Simulation summary

DFT-r2SCAN run on CrMnRuSi (chromium manganese ruthenium silicide) [#216] finished: average net Bader charge per Cr atom = 0.57 e, average net Bader charge per Mn atom = 0.55 e, average net Bader charge per Ru atom = -0.99 e, average net Bader charge per Si atom = -0.14 e
r2SCAN+U+rVV10 run on TlAgMn2Br8 (thallium silver manganese bromide) [#147] finished: average net Bader charge per Tl atom = 0.77 e, average net Bader charge per Ag atom = 0.70 e, average net Bader charge per Mn atom = 1.32 e, average net Bader charge per Br atom = -0.51 e
DFT-r2SCAN run on TaRhCu [Ama2] finished: average net Bader charge per Ta atom = 1.36 e, average net Bader charge per Rh atom = -1.02 e, average net Bader charge per Cu atom = -0.35 e
DFT-r2SCAN run on LiBaBO3 [P21/c] finished: average net Bader charge per Li atom = 0.89 e, average net Bader charge per Ba atom = 1.63 e, average net Bader charge per B atom = 2.38 e, average net Bader charge per O atom = -1.63 e
DFT-r2SCAN run on Na3Ca2TaO6 (sodium calcium tantalum oxide) [#12] finished: average net Bader charge per Na atom = 0.87 e, average net Bader charge per Ca atom = 1.54 e, average net Bader charge per Ta atom = 2.94 e, average net Bader charge per O atom = -1.44 e
r2SCAN+U run on CaMn3O(PO4)3 [P21/m] finished: average net Bader charge per Ca atom = 1.69 e, average net Bader charge per Mn atom = 1.92 e, average net Bader charge per P atom = 3.88 e, average net Bader charge per O atom = -1.47 e
DFT-r2SCAN run on CeTiGe [I4/mmm] finished: average net Bader charge per Ce atom = 1.19 e, average net Bader charge per Ti atom = 0.76 e, average net Bader charge per Ge atom = -1.95 e
DFT-r2SCAN run on intermetallic CaPtGa2Al [#44] finished: average net Bader charge per Ca atom = 1.42 e, average net Bader charge per Pt atom = -2.21 e, average net Bader charge per Ga atom = -0.38 e, average net Bader charge per Al atom = 1.55 e